[DFT (r2SCAN)] orthorhombic CrMoO4 [Cmm2], (111) face, terminated by a half layer of Cr, with O and MoO beneath, from the bulk band edges: surface ionization potential (IP) = 6.37 eV
[mBEEF] RhPtAl2 [Cmmm]: V/N = 13.5 Å³/atom
[r2SCAN+rVV10 shifted to the HSE06 gap] hexagonal TlAs4O6I [P6/mmm]: refractive index in the long-wavelength limit = 2.13, optical dielectric constant = 4.52, n(589 nm) = 2.20, long-wavelength birefringence = 0.139, birefringence Δn at 589 nm = 0.160, constringence = 20
[r2SCAN + SOC] tetragonal Ni6RhZn [P4/mmm]: spin magnetization = 0.62 T
[DFT (r2SCAN)] usovite (Ba2CaMgAl2F14), at 300 K: κ_ph = 1.5 W/m·K, lattice contribution to thermal conductivity in the isotopically pure limit = 1.5 W/m·K, lattice thermal conductivity at a grain size of 100 nm = 1.4 W/m·K, phonon thermal diffusivity D_ph = 0.58 mm²/s, isochoric heat capacity per unit volume = 2.64 MJ/(m³ K), C_v-weighted anharmonic phonon linewidth as % of frequency = 3.2
[r2SCAN+rVV10] monoclinic lanthanum sesquichloride (La2Cl3) [C2/m]: E_hull = 47 meV/atom, atomisation energy per atom = 4.75 eV per atom, crystal density = 4.16 g/cm^3
[hybrid DFT (HSE06)] monoclinic Ca2MnTaO6 [P21/m]: calculated direct band gap = 2.49 eV
[hybrid DFT (HSE06)] monoclinic Mg2CdSe3 [Cc], (33-1) face, Mg2CdSe3-terminated, with Mg2CdSe3 beneath, from the bulk band edges: surface EA = 3.82 eV
[r2SCAN+rVV10 shifted to the HSE06 gap] monoclinic C4H5CoN9 [P21/c]: direct-transition absorption onset at α = 1 × 10⁴ cm⁻¹ = 3.11 eV, calculated excess of the optical onset over the energy gap = 0.02 eV, direct-transition absorption onset at α = 10 × 10⁴ cm⁻¹ = 3.88 eV, optical absorption coefficient for vertical transitions at a wavelength of 589 nm = 0.00 per μm, ideal solar cell efficiency for a 0.5 μm thick absorber with direct absorption only = 2.8 %
[Boltzmann equation in r2SCAN+rVV10] trigonal GaAl3P4 [P3m1], temperature: 300, grain: 20: κ_l,avg (300 K, phonon BTE, r2SCAN) = 55.56 W/m·K, κ_lat along the lowest-conductivity axis (T = 300 K, BTE, r²SCAN) = 37.60 W/m·K, ratio of largest to smallest principal lattice thermal conductivity at room temperature from the phonon Boltzmann equation at the r²SCAN level = 1.72, average relative linewidth ⟨Γ/ω⟩ at room temperature from the r2SCAN phonon Boltzmann equation = 0.43 %, Wigner coherence term as a fraction of the total lattice thermal conductivity at room temperature (r2SCAN, Boltzmann transport) = 0.13 %, mean phonon thermal conductivity κ_ph at room temperature and 20 nm grain size calculated using r2SCAN with van der Waals corrections = 8 W/m·K
[DFT (r2SCAN)] monoclinic Er2Mo2C3 [C2/m]: real part of the dielectric function at 633 nm = -0.74, imaginary dielectric function ε_2(633 nm) = 15
[hybrid DFT (HSE06)] ε-Ag3Sn [Pmmn]: calculated bandgap energy = 0.00 eV; vs lab value: band gap 0 eV (a metal, no gap)
[r2SCAN + SOC] Er2NiAs2 [P63/mmc], electrons (remark: The undoped crystal's own electrons and holes change the coefficient by 10 μV/K or more up to 10²¹ per cm³ at 300 K, up to 10²¹ at 600 K and up to 10²¹ at 900 K, and the second set's often at heavier doping and lower temperature too. Those values hang on the overlap, and on giving electrons and holes the same relaxation time. r2SCAN can close a real gap. In the DFT code and without spin-orbit coupling, HSE06 gives these bands no gap): Seebeck coefficient at 900 K and a carrier concentration of 1e+18 cm⁻³ = -25 μV/K, Seebeck coefficient at 900 K and a carrier concentration of 1e+19 cm⁻³ = -25 μV/K, Seebeck coefficient at 900 K and a carrier concentration of 1e+20 cm⁻³ = -26 μV/K, Seebeck coefficient at 900 K and a carrier concentration of 1e+21 cm⁻³ = -35 μV/K
[r2SCAN+U] orthorhombic AlVO3 [Pnma]: Curie temperature = 81 K, magnetic transition temperature from mean-field theory (MFT) = 116 K, Curie-Weiss temperature θ_CW = 116 K, energy width of the spin-wave spectrum = 52 meV, spin-wave exchange stiffness D = 62 meV Å², exchange stiffness A = 1.1 pJ/m
[r2SCAN with HSE06 band edges] Bi2O2(SO4) [C2/c], Ni on Bi's site, in the growth that favours it most (remark: further charges may be stable): formation energy E_f of the defect with charge -3 for a Fermi level at the top of the valence band = 10.08 eV
[DFT (r2SCAN)] cubic Zn4P6N12S [I-43m], (100) face, terminated by a half layer of P, with 2 Zn beneath: filled surface-state position with respect to the VB maximum = 1.18 eV, empty surface state depth below E_C = 2.38 eV, mean tensile surface stress (τ_11 + τ_22)/2 = 3.1 N/m
[strained cells' levels (r2SCAN, without spin-orbit coupling)] orthorhombic YZr2Ni3InBi2 [Imm2], temperature: 900, bands: hse06, carriers: electrons, doping: 19: deformation potential Ξ of the conduction band = 0.7 eV
[HSE06 + SOC] Ba3Ge2N2 [P21/m]: intrinsic Seebeck coefficient at room temperature = -4 μV/K, intrinsic Seebeck coefficient at 600 K = -10 μV/K, intrinsic Seebeck coefficient at 900 K = -15 μV/K
[MACE-MPA-0 (machine-learned potential)] orthorhombic lanthanum yttriate (LaYO3) [Imma]: incompressibility = 120 GPa
[DFT (PBEsol)] orthorhombic Sr2NiRh2 [Cmce], (021) face: specific surface energy = 0.94 J/m²
[DFT (r2SCAN)] monoclinic LaCuAg [C2/m]: electric field gradient V_zz at La = -4.47 ×10²¹ V/m², La quadrupolar asymmetry parameter η_Q = 0.46, La NQCC (absolute value) = 22.2 MHz, max. NQR freq. (La) = 4.66 MHz, electric field gradient V_zz at Cu = 5.98 ×10²¹ V/m², Cu quadrupolar asymmetry parameter η_Q = 0.68
[HSEsol] tetragonal CaCu2SiS4 [I-42m] (remark: without LO-TO splitting): ω_max(Γ) = 536 cm⁻¹
[DFT (r2SCAN)] orthorhombic Ca2InSn3 [Cmmm]: perceptual lightness L* = 88, a* value = -2, b* (CIELAB color) = 3, chroma (C*_ab) = 4
[DFT (r2SCAN)] cubic K2HfPoO6 [Fm-3m]: V/N = 13.8 Å³/atom